{"compound": "Ca2Ga6Al", "space_group": "P-3m1", "method": "r²SCAN", "n(Ga 4s) per atom summed over filled states": 1.2, "DOS-weighted average of E − EF over occupied Ga 4s states [eV]": -6.19, "n(Ga 4p) per atom summed over filled states": 2.3, "DOS-weighted average of E − EF over occupied Ga 4p states [eV]": -3.37, "n(Al 3p) per atom summed over filled states": 2.3, "DOS-weighted average of E − EF over occupied Al 3p states [eV]": -3.68}
{"compound": "SrAg2O4", "space_group": "I41/a", "system": "hole transport", "method": "r²SCAN with spin–orbit coupling", "remark": "The undoped crystal's own electrons and holes change the coefficient by 10 μV/K or more up to 10¹⁹ per cm³ at 900 K, and the second set's often at heavier doping and lower temperature too. Those values hang on the gap, and on giving electrons and holes the same relaxation time. r2SCAN usually makes a gap too narrow. HSE06 gives these bands a gap of 2.47 eV; The holes are so heavy that they may hop rather than move in bands, which the calculation assumes", "Seebeck coefficient at 600 K and a carrier concentration of 1e+18 cm⁻³ [uV/K]": 852, "Seebeck coefficient at 600 K and a carrier concentration of 1e+19 cm⁻³ [uV/K]": 654, "Seebeck coefficient at 600 K and a carrier concentration of 1e+20 cm⁻³ [uV/K]": 456, "Seebeck coefficient at 600 K and a carrier concentration of 1e+21 cm⁻³ [uV/K]": 258}
{"compound": "ThSi2", "space_group": "I41/amd", "method": "r²SCAN", "stiffness coefficient c11 [GPa]": 163, "stiffness coefficient c12 [GPa]": 85.6, "stiffness coefficient c13 [GPa]": 87.4, "stiffness coefficient c33 [GPa]": 153, "stiffness coefficient c44 [GPa]": 42.2, "stiffness coefficient c66 [GPa]": 76.7}
{"compound": "La2Ni3AuAs4", "space_group": "P-4m2", "method": "r²SCAN", "mass per unit volume [g/cc]": 8.73}
{"compound": "(0 1 0)-oriented B4PAs2Sb surface", "space_group": "Cm", "system": "6.8 Å thick film", "method": "EV93", "surface EA [eV]": 4.36}
{"compound": "Gd3ScS", "space_group": "Pm-3m", "method": "GGA-PBEsol", "lowest zone-center optical phonon frequency (negative if imaginary) [1/cm]": 55.55}
{"compound": "CoSn2", "space_group": "Fm-3m", "method": "r²SCAN+rVV10+SOC", "DOS within ~0.2 eV of EF [states/eV per atom]": 0.538, "⟨vF⟩ [10⁵ m/s]": 5.923}
{"compound": "Sr4F9", "space_group": "I4/mmm", "method": "r²SCAN", "mass per unit volume [g/cc]": 4.39}